Boltzmann transport with scattering in proportion to the density of states (r2SCAN's bands fitted to HSE06's, with spin-orbit coupling) predicts that CsCu₃Se₄Ti in P2₁/m, No. 11 has a Seebeck coefficient with 10²¹ electrons per cm³ at 600 K, with scattering in proportion to the density of states of -18 μV/K and a Seebeck coefficient with 10²¹ holes per cm³ at 600 K, with scattering in proportion to the density of states of 24 μV/K.